With r2SCAN, we obtain for Ga9 Sc1 Zr2 in P4/mmm an energy above hull of 22 meV/atom, a cohesive energy of 3.91 eV/atom, a states at Fermi level of 0.29 per eV per atom, an unenhanced Sommerfeld coefficient of 8.3 mJ/(mol K²) and a density of 6.95 g/cm³.
Calculations on Cu1 Ru1 in Amm2 with PBEsol+DMFT yield an electronic heat capacity coefficient γ of 6.122 mJ/(mol K²).
With r2SCAN+rVV10, we obtain for Ba4 Se1 Te3 in Cmmm an isochoric heat capacity (50 K) of 124.0 J/(mol K), an isochoric heat capacity (100 K) of 175.2 J/(mol K), an isochoric heat capacity (200 K) of 192.8 J/(mol K), an isochoric heat capacity (298 K) of 196.8 J/(mol K), an isochoric heat capacity (600 K) of 198.4 J/(mol K) and an isochoric heat capacity (1000 K) of 199.2 J/(mol K).
Calculations on Ca4 Ga2 Mg1 in R-3m with r2SCAN yield an energy above hull of 50 meV/atom, a cohesive energy of 2.56 eV/atom, a states at Fermi level of 0.63 per eV per atom, an unenhanced Sommerfeld coefficient of 10.36 mJ/(mol K²) and a density of 2.68 g/cm³.
With r2SCAN, we obtain for C1 Hf3 Te1 in Cmcm an energy above hull of 51 meV/atom, a cohesive energy of 6.56 eV/atom, a states at Fermi level of 0.26 per eV per atom, an unenhanced Sommerfeld coefficient of 3.05 mJ/(mol K²), a density of 12.38 g/cm³ and a formation energy with spin-orbit coupling of -0.761 eV/atom.
Calculations on the (101) facet of Au1 Co1 Sn4 in P4/mmm (t_film = 3.7 Å) with PBEsol+DMFT yield an electronic heat capacity coefficient γ of 18.654 mJ/(mol K²).
With r2SCAN, we obtain for Al1 Ni1 Pt1 Zr1 in F-43m an energy above hull of 102 meV/atom, a cohesive energy of 5.74 eV/atom, a states at Fermi level of 0.66 per eV per atom, an unenhanced Sommerfeld coefficient of 6.20 mJ/(mol K²), a density of 9.94 g/cm³ and a formation energy with spin-orbit coupling of -0.833 eV/atom.
Calculations on SrTi(PO4)2 in C2/c with r2SCAN yield an isochoric heat capacity (50 K) of 31 J/(mol K), an isochoric heat capacity (100 K) of 82 J/(mol K), an isochoric heat capacity (200 K) of 154 J/(mol K), an isochoric heat capacity (298 K) of 197 J/(mol K), an isochoric heat capacity (600 K) of 259 J/(mol K) and an isochoric heat capacity (1000 K) of 283 J/(mol K).
With r2SCAN, we obtain for Au1 Ba2 F1 O2 in R-3m a lowest optical phonon at the zone centre (negative if imaginary) of 51.98 cm⁻¹, a mean linear thermal expansion coefficient at 300 K of 16.69 10⁻⁶/K, a mean Grüneisen parameter at 300 K of 1.157, a heat capacity at constant pressure at 300 K of 136.80 J/(mol K) and an entropy at 298.15 K of 218.64 J/(mol K).
With PBEsol+DMFT, we obtain for Co8 V5 in R-3m an electronic heat capacity coefficient γ of 62.91 mJ/(mol K²).
With PBEsol+DMFT, we obtain for Co4 Cu4 Ru1 in I4/mmm an electronic heat capacity coefficient γ of 114.75 mJ/(mol K²).
With r2SCAN, we obtain for Zr5O2 in C2/c an energy above hull of 6 meV/atom, a cohesive energy of 6.59 eV/atom, a states at Fermi level of 0.34 per eV per atom, an unenhanced Sommerfeld coefficient of 5.60 mJ/(mol K²) and a density of 6.77 g/cm³.
Calculations on NiSnTe in Pmn21 with r2SCAN yield an energy above hull of 19 meV/atom, a cohesive energy of 3.63 eV/atom, a states at Fermi level of 0.37 per eV per atom, an unenhanced Sommerfeld coefficient of 2.64 mJ/(mol K²), a density of 7.82 g/cm³ and a formation energy with spin-orbit coupling of -0.231 eV/atom.
With PBEsol+DMFT, we obtain for RuPt2Au in R-3m an electronic heat capacity coefficient γ of 12.556 mJ/(mol K²).
With r2SCAN+U, we obtain for Al2 O5 V1 in Cmcm a vibrational entropy (50 K) of 4.0 J/(mol K), a vibrational entropy (100 K) of 18.4 J/(mol K), a vibrational entropy (200 K) of 63.2 J/(mol K), a vibrational entropy (298 K) of 109.6 J/(mol K), a vibrational entropy (600 K) of 221.6 J/(mol K) and a vibrational entropy (1000 K) of 316.0 J/(mol K).
With r2SCAN, we obtain for Ac1 Cu2 F8 Sr1 in I-4 an energy above hull of 117 meV/atom, a cohesive energy of 4.84 eV/atom, a states at Fermi level of 0.85 per eV per atom, an unenhanced Sommerfeld coefficient of 24.1 mJ/(mol K²), a density of 5.37 g/cm³ and a formation energy with spin-orbit coupling of -3.164 eV/atom.